First-principles data

r²SCAN predicts that AlMo3V4 [P4/mmm] has an ε″ (interband, 3 eV) of 25 and an ε″ (interband, 5 eV) of 13.

r²SCAN predicts that CaLaCu2Ge4 [Amm2] has an ε″ (interband, 0.5 eV) of 56, an ε″ (interband, 0.75 eV) of 37, an ε″ (interband, 1 eV) of 26, an ε″ (interband, 1.25 eV) of 21, an ε″ (interband, 1.5 eV) of 20 and an ε″ (interband, 2 eV) of 17.

r²SCAN predicts that Sc2AgAu [Fm-3m] has an ε″ (interband, 0.5 eV) of 75, an ε″ (interband, 0.75 eV) of 21, an ε″ (interband, 1 eV) of 8.9, an ε″ (interband, 1.25 eV) of 5.9, an ε″ (interband, 1.5 eV) of 6.8 and an ε″ (interband, 2 eV) of 4.9.

r²SCAN predicts that GaZn2Rh3 [P-3m1] has an ε″ (interband, 3 eV) of 11 and an ε″ (interband, 5 eV) of 3.9.

r2SCAN+rVV10 gives La6CaTe8 [Fm-3m] an ε″ (interband, 3 eV) of 4.7 and an ε″ (interband, 5 eV) of 9.6.

r²SCAN predicts that Sn3MgBa [I-4m2] has an ε″ (interband, 3 eV) of 15 and an ε″ (interband, 5 eV) of 4.5.

r²SCAN gives ZnMgBa [P21/c] an ε″ (interband, 3 eV) of 6.4 and an ε″ (interband, 5 eV) of 2.9.

r²SCAN gives Ga2ZnFeBa [P4/mmm] an ε″ (interband, 3 eV) of 15 and an ε″ (interband, 5 eV) of 5.8.

r²SCAN gives Sc2Nb3Si3 [Amm2] an ε″ (interband, 3 eV) of 14 and an ε″ (interband, 5 eV) of 11.

r²SCAN predicts that Ni3GeAs [Pmmn] has an ε″ (interband, 0.5 eV) of 72, an ε″ (interband, 0.75 eV) of 45, an ε″ (interband, 1 eV) of 34, an ε″ (interband, 1.25 eV) of 26, an ε″ (interband, 1.5 eV) of 17 and an ε″ (interband, 2 eV) of 13.

r²SCAN predicts that LaY3Rh4 [R-3m] has an ε″ (interband, 0.5 eV) of 79, an ε″ (interband, 0.75 eV) of 44, an ε″ (interband, 1 eV) of 30, an ε″ (interband, 1.25 eV) of 22, an ε″ (interband, 1.5 eV) of 17 and an ε″ (interband, 2 eV) of 11.

r2SCAN+rVV10 predicts that YLaTe2 [R-3m] has an ε″ (interband, 3 eV) of 1.6 and an ε″ (interband, 5 eV) of 10.

r²SCAN predicts that Be2Zr [P6/mmm] has an ε″ (interband, 3 eV) of 7.2 and an ε″ (interband, 5 eV) of 11.

r²SCAN predicts that Zn5Cu4Zr2 [Fmmm] has an ε″ (interband, 0.5 eV) of 50, an ε″ (interband, 0.75 eV) of 51, an ε″ (interband, 1 eV) of 49, an ε″ (interband, 1.25 eV) of 49, an ε″ (interband, 1.5 eV) of 36 and an ε″ (interband, 2 eV) of 24.

r²SCAN gives La2PtAu [Pmc21] an ε″ (interband, 3 eV) of 11 and an ε″ (interband, 5 eV) of 7.5.

r²SCAN gives Ag4Ca3Ge4 [Immm] an ε″ (interband, 3 eV) of 15 and an ε″ (interband, 5 eV) of 5.8.

r²SCAN gives Pt2AsTe [P-6m2] an ε″ (interband, 3 eV) of 6.2 and an ε″ (interband, 5 eV) of 9.7.

r²SCAN gives Ba2Pd6GaGe [C2/m] an ε″ (interband, 0.5 eV) of 39, an ε″ (interband, 0.75 eV) of 31, an ε″ (interband, 1 eV) of 18, an ε″ (interband, 1.25 eV) of 18, an ε″ (interband, 1.5 eV) of 17 and an ε″ (interband, 2 eV) of 17.

r²SCAN predicts that LaIrAuAl5 [Imm2] has an ε″ (interband, 0.5 eV) of 41, an ε″ (interband, 0.75 eV) of 32, an ε″ (interband, 1 eV) of 34, an ε″ (interband, 1.25 eV) of 26, an ε″ (interband, 1.5 eV) of 23 and an ε″ (interband, 2 eV) of 23.

r²SCAN predicts that Zn7Ru [Fm-3m] has an ε″ (interband, 0.5 eV) of 28, an ε″ (interband, 0.75 eV) of 26, an ε″ (interband, 1 eV) of 29, an ε″ (interband, 1.25 eV) of 32, an ε″ (interband, 1.5 eV) of 24 and an ε″ (interband, 2 eV) of 31.

r2SCAN+rVV10 predicts that Ni2AsSe3 [P-3m1] has an ε″ (interband, 0.5 eV) of 81, an ε″ (interband, 0.75 eV) of 50, an ε″ (interband, 1 eV) of 48, an ε″ (interband, 1.25 eV) of 37, an ε″ (interband, 1.5 eV) of 25 and an ε″ (interband, 2 eV) of 23.

r²SCAN gives Ti2ScN2 [Immm] an ε″ (interband, 3 eV) of 13 and an ε″ (interband, 5 eV) of 5.9.

r²SCAN predicts that V3Ta2Si [P63/mmc] has an ε″ (interband, 3 eV) of 18 and an ε″ (interband, 5 eV) of 11.

r²SCAN predicts that ScNi4Ga [F-43m] has an ε″ (interband, 3 eV) of 13 and an ε″ (interband, 5 eV) of 8.7.